DFT results

Calculations on Ti4MoBi(100) surface (C2/m) (14.3 Å slab) with r2SCAN+SOC yield a density of states within about 0.2 eV of the Fermi level of 0.975 states/eV per atom.

With DFT-PBEsol, we obtain for NbNi3 (Pmmn) (-2% [010] uniaxial strain) a density of states within about 0.2 eV of the Fermi level of 0.634 states/eV per atom, an energy relative to the unstrained cell of 4.930 meV/atom and a uniaxial stress, positive in tension of -6.879 GPa.

Calculations on Ti3Ir (Fm-3m) with DFT-PBEsol yield a density of states within about 0.2 eV of the Fermi level of 1.481 states/eV per atom, a mean Fermi velocity of 3.209 10⁵ m/s, a shear modulus (Hill average) of 67.08 GPa, a Young's modulus (Hill average) of 179.4 GPa, an elastic constant C11 of 265.9 GPa and an elastic constant C12 of 142.4 GPa.

With optPBE-vdW, we obtain for the (110) surface of Mn2CoSn (F-43m) (4.2 Å film) (remark: doubtful: the cells may be in different spin or electronic states, so their differences needn't come from the stated change) a density of states within about 0.2 eV of the Fermi level of 0.912 states/eV per atom, a spin polarisation near the Fermi level of -29.42 % and a largest spin moment on one atom of 3.620 μB.

With HSE06+D3(BJ), we obtain for 1T-SiTe2 (+2.4% [1-100] uniaxial strain) (remark: doubtful: the k-mesh, or the interpolation on it, may be too coarse) a density of states within about 0.2 eV of the Fermi level of 0.309 states/eV per atom.

With WC, we obtain for Ni3IrPt4 (I4/mmm) a density of states within about 0.2 eV of the Fermi level of 1.519 states/eV per atom, a spin polarisation near the Fermi level of -41.47 % and a largest spin moment on one atom of 0.805 μB.

Calculations on Ti4N3 (I4/mmm) with DFT-PBEsol yield a density of states within about 0.2 eV of the Fermi level of 0.528 states/eV per atom, a shear modulus (Hill average) of 131.5 GPa, a Young's modulus (Hill average) of 335.6 GPa, an elastic constant C11 of 426.3 GPa, an elastic constant C12 of 203.3 GPa and an elastic constant C13 of 132.7 GPa.

Calculations on Pd5Mn2Sb (I4/mmm) with DFT-HSE06 yield a density of states within about 0.2 eV of the Fermi level of 0.302 states/eV per atom and a largest spin moment on one atom of 4.423 μB.